Computed values

We ran a learned potential, quasi-harmonic to first order, at constant pressure, without any electrons' part, on a structure that the potential relaxed and DFT didn't on CaBeSiO₄ in I-4 and found that its MLIP-predicted specific heat at constant pressure at 300 K is 111.3 J/(mol K).
When amorphous La₀.₄Zr₀.₃₁Ti₀.₂₉O₁.₈ is calculated with r2SCAN+rVV10 (remark: a learned potential made the glass), the vibrational contribution to the entropy at 300 K is 2.53 k_B per atom and the ZPE is 63.5 meV/atom.
When CsRb₂AgF₅ in Immm is calculated with r2SCAN meta-GGA, the E_hull is 31 meV/atom, the cohesion energy is 3.45 eV atom⁻¹, the D(E_F) is 0.64 per eV per atom, the unrenormalised electronic heat capacity coefficient is 13.50 mJ/(mol K²) and the crystal density is 4.55 g/cc.
When Nb₆WIr in Amm2 is calculated with r2SCAN meta-GGA, the E_hull is 30 meV/atom, the cohesion energy is 6.94 eV atom⁻¹, the D(E_F) is 0.52 per eV per atom, the unrenormalised electronic heat capacity coefficient is 9.76 mJ/(mol K²), the crystal density is 11.36 g/cc and the ΔE_f with SOC is -0.229 eV atom⁻¹.
When amorphous Si₀.₅₇Ge₀.₂₉Ca₀.₁₄O₁.₈₆ is calculated with r2SCAN+rVV10 (remark: a learned potential made the glass), the vibrational contribution to the entropy at 300 K is 2.00 k_B per atom and the ZPE is 91.9 meV/atom.
When Ho₂Ni₂Sn in P4/mbm is calculated with r2SCAN meta-GGA (remark: 4f levels left out), the E_hull is 20 meV/atom, the D(E_F) is 0.54 per eV per atom, the unrenormalised electronic heat capacity coefficient is 6.40 mJ/(mol K²), the crystal density is 9.78 g/cc and the ΔE_f with SOC is -0.615 eV atom⁻¹.
When Ni₂PaTeO₈ in Cmmm is calculated with r2SCAN+U, the E_hull is 128 meV/atom, the D(E_F) is 0.24 per eV per atom, the unrenormalised electronic heat capacity coefficient is 6.7 mJ/(mol K²), the crystal density is 7.20 g/cc and the ΔE_f with SOC is -1.862 eV atom⁻¹.
We ran r2SCAN meta-GGA on AuBe5-type HfNi₅ and found that its E_hull is 19 meV/atom, its cohesion energy is 5.25 eV atom⁻¹, its D(E_F) is 0.71 per eV per atom, its unrenormalised electronic heat capacity coefficient is 10.08 mJ/(mol K²), its crystal density is 10.82 g/cc and its ΔE_f with SOC is -0.316 eV atom⁻¹.
We ran r2SCAN meta-GGA on MnPd₂Cu₅ in Pbam and found that its E_hull is 21 meV/atom, its cohesion energy is 4.03 eV atom⁻¹, its D(E_F) is 0.26 per eV per atom, its unrenormalised electronic heat capacity coefficient is 4.88 mJ/(mol K²) and its crystal density is 9.50 g/cc.
When Eu₃HgO in Pm-3m is calculated with r2SCAN+rVV10, the E_hull is 11 meV/atom, the cohesion energy is 3.66 eV atom⁻¹, the D(E_F) is 1.26 per eV per atom, the unrenormalised electronic heat capacity coefficient is 14.85 mJ/(mol K²), the crystal density is 9.12 g/cc and the ΔE_f with SOC is -1.539 eV atom⁻¹.
We ran PET-OMat, harmonic, on a structure that the potential relaxed and DFT didn't on NiV₂O₅ in C2/c and found that its edge ratio ν_high/ν_low of the lowest-lying vibrational band gap predicted by an ML potential (1 for a gapless spectrum) is 1.05, its zero-point vibrational energy (ZPVE) from a machine-learning interatomic potential is 70.2 meV/atom and its MLIP vibrational entropy S_vib at 298 K is 134.4 J/(mol K).
When hafnium diarsenide (HfAs2) in I4/mcm is calculated with r2SCAN meta-GGA, the E_hull is 28 meV/atom, the cohesion energy is 4.85 eV atom⁻¹, the D(E_F) is 0.14 per eV per atom, the unrenormalised electronic heat capacity coefficient is 0.96 mJ/(mol K²), the crystal density is 9.38 g/cc and the ΔE_f with SOC is -0.812 eV atom⁻¹.